Calculated properties

| Compound | Symmetry | System | Theory | Result |
|---|---|---|---|---|
| ordered As₂Se₁.₅Te₁.₅ | Cm | - | PET-OMat-S+D3(BJ) (machine-learned potential) | lowest optical phonon at the zone centre (negative if imaginary) 36.74 cm⁻¹ |
| (100)-oriented Y₂Rh₂Zn surface | C2/c | 19.1 Å thick | DFT-HSE06 | density of states within about 0.2 eV of the Fermi level 0.427 states/eV per atom |
| GeSSe (Se fraction 0.625) | Pnma | random-alloy phase | DFT-HSE06 | computed band gap with spin-orbit coupling 1.45 eV; computed gap bowing 0.07 eV |
| Nb₂MoO₈ | Cm | - | DFT-PBEsol | mean electronic relative permittivity 5.980; long-wavelength refractive index (mean over directions) 2.445 |